Simulation summary

With DFT-HSE06, we obtain for a vacant Tl site in TlBiS2 in R-3m a transition level above valence band (0/-1) of 0.00 eV and a transition level below conduction band (0/-1) of 0.83 eV.